Al1 Au2 La2 in P4/mbm, neutral gold-site vacancy, 30-atom cell / DFT (r2SCAN) / average outward displacement of the defect's nearest neighbors -0.018 Å / greatest distance moved by any host atom 0.138 Å
Hf3Ba on amorphous ZrO2 / r2SCAN with HSE06 band edges (remark: a learned potential made the glass; doubtful) / φBp 4.34 eV
As2 Ga4 N1 P1 in I-42m, (100) face, 8.0 Å film / DFT (PBEsol) / surface energy per unit area 1.21 J m⁻²
Li1 P2 S6 Sc1 in P-31c / hybrid DFT (HSE06) / calculated band gap of the monolayer 3.29 eV
La1 O1 S2 Sn1 in P4/nmm / DFT (r2SCAN) / N(EF) 0.22 per eV per atom
ordered Sr0.5Ca0.5I0.25Br1.75 in Cm / PET-OMat-S+D3(BJ) (machine-learned potential) / lowest zone-center optical phonon frequency (negative if imaginary) 25.69 cm-1
Fe1 Se2 Tl1 in C2/m / optB86b-vdW (remark: not the ground state; doubtful) / DOS within ~0.2 eV of EF 0.657 states/eV per atom
V3SI3Br4 in Cm / r2SCAN+U+rVV10 / E above hull 55 meV atom⁻¹ / crystal density 4.71 g/cm3 / ΔEf with SOC -0.820 eV atom⁻¹